DFT results

Q: What does r2SCAN with HSE06 band edges give for the interface between TaB$_2$ and CdS(0001) (remark: this method failed a lab check: a barrier's change between two contacts on one III–V crystal; this method failed a lab check: a barrier's change between two nitrides or other such compounds on Si or Ge)?
A: The electron barrier is -0.321 eV and the hole barrier is 2.48 eV.

Q: What does r2SCAN+rVV10 with HSE06 band edges give for an IrSi(011)/MgB$_7$(011) Schottky contact (remark: this method failed a lab check: a barrier's change between two metals on one substrate)?
A: The electron barrier is 1.22 eV and the hole barrier is 0.935 eV.

Task: estimate the r2SCAN+rVV10 with HSE06 band edges result for a Ga(100)/SrSe(100) Schottky contact (remark: this method failed a lab check: a barrier's change between two metals on one substrate).
Answer: electron barrier 1.26 eV and hole barrier 1.68 eV

Q: What does r2SCAN+rVV10 with HSE06 band edges give for P63/mmc Pm(0001) on R-3m Sr3V2O8(0001) (remark: this method failed a lab check: a barrier's change between two metals on one substrate; 4f levels left out)?
A: The electron barrier is 0.55 eV and the hole barrier is 4.68 eV.

Q: What does r2SCAN with HSE06 band edges give for TiS on 3C-SiC(110) (remark: this method failed its lab check)?
A: The electron barrier is 0.53 eV and the hole barrier is 1.69 eV.

Task: estimate the r2SCAN+rVV10 with HSE06 band edges result for a Ru$_5$Si$_3$(010)/SrO(100) Schottky contact (remark: this method failed a lab check: a barrier's change between two metals on one substrate).
Answer: electron barrier 2.03 eV and hole barrier 2.75 eV

Q: What does r2SCAN+rVV10 with HSE06 band edges give for P4/nmm HfSiS(001) on Cmcm BaCu4S3(021) (remark: this method failed a lab check: a barrier's change between two metals on one substrate)?
A: The electron barrier is 0.448 eV and the hole barrier is 0.419 eV.

Q: What does r2SCAN+rVV10 with HSE06 band edges give for a Co$_2$AlSi$_2$(01$\bar{1}$1)/Na$_2$S(110) Schottky contact, fit 4 (remark: this method failed a lab check: a barrier's change between two metals on one substrate)?
A: The electron barrier is 0.687 eV and the hole barrier is 2.90 eV.

Q: What does r2SCAN with HSE06 band edges give for the interface between Dy and c-BN(110) (remark: this method failed its lab check; 4f levels left out)?
A: The electron barrier is 3.18 eV and the hole barrier is 2.60 eV.

Q: What does r2SCAN+rVV10 with HSE06 band edges give for monolayer MoSe2 on Ag(111) (remark: this method failed a lab check: a barrier's change between two contacts, against spectra)?
A: The electron barrier is 0.438 eV and the hole barrier is 1.37 eV.

Task: estimate the r2SCAN+rVV10 with HSE06 band edges result for the NbS$_2$–single-layer ZrSe$_2$ interface (remark: this method failed a lab check: a barrier's change between two contacts, against spectra).
Answer: electron barrier 1.028 eV and hole barrier 0.014 eV

Task: estimate the r2SCAN+rVV10 with HSE06 band edges result for a ZrSi$_2$(001)/CuScO$_2$(10$\bar{1}$0) Schottky contact (remark: this method failed a lab check: a barrier's change between two metals on one substrate).
Answer: electron barrier 1.25 eV and hole barrier 2.40 eV